Calculated properties

Within DFT (r2SCAN), hexagonal Ga4Ni6Sr (space group P-6m2) is found to have a volume of the unit cell (Z = 1) of 154.4 Å³.
Within DFT (PBEsol), TiNbAl6 (space group C2/m) is found to have a volume of the unit cell of 249.9 Å³ and a number of formula units Z of 2.
monoclinic CaGe2O5 was studied in r²SCAN+D3(BJ), where its volume of the unit cell equals 361.0 Å³ and its number of atoms in the cell equals 32.
Co3O4 (space group Fd-3m) was studied in DFT (r2SCAN), where its volume of the unit cell equals 520.8 Å³ and its number of atoms in the cell equals 56.
hexagonal Co6Mn3Nb2Ta (space group P6_3mc) was studied in DFT (PBE), where its volume of the unit cell equals 299.5 Å³ and its number of atoms in the cell equals 24.
B1 InN was studied in DFT (r2SCAN), where its volume of the unit cell (8 atoms) equals 100.9 Å³.
Within CHGNet 0.3.0+D3(BJ) (machine-learned potential), trigonal GeSSe (space group P3m1) is found to have a volume of the unit cell of 61.46 Å³, a number of atoms in the cell of 3 and a volume per atom of 20.49 Å³.
Within DFT (PBEsol), monoclinic Br4Cs2F2Pb (space group C2/m) is found to have a volume of the unit cell of 597.3 Å³, a number of atoms in the cell of 18 and a volume per atom of 33.18 Å³.
rutile O2Sn (space group P4_2/mnm) was studied in revPBE, where its volume of the unit cell equals 79.24 Å³ and its number of formula units Z equals 2.
Within MS1, Sn (space group I4/mmm) is found to have a volume of the unit cell of 298.3 Å³ and a number of atoms in the cell of 8.
VMoNi8 (space group P4/m) was studied in HISS, where its volume of the unit cell (Z = 1) equals 108.3 Å³ and its volume per atom equals 10.83 Å³.
ZnBeGe2N4 (space group I-4) was studied in hybrid DFT (HSE06), where its volume of the unit cell (16 atoms) equals 163.5 Å³ and its volume per atom equals 10.22 Å³.
Mg3La3Pt2Ag (space group P-62m) was studied in DFT (PBEsol), where its volume of the unit cell (9 atoms) equals 210.3 Å³.
trigonal MoN2Nb (space group P-3m1) was studied in DFT (PBEsol), where its volume of the unit cell (8 atoms) equals 80.99 Å³.
Within DFT (r2SCAN), tetragonal EuKNaO5Ta (space group P4/nmm) is found to have a volume of the unit cell of 265.3 Å³ and a number of atoms in the cell of 18.
Within EAM (force field), FePt2Pd (space group Pmmm) is found to have a volume of the unit cell (4 atoms) of 55.26 Å³ and a volume per atom of 13.81 Å³.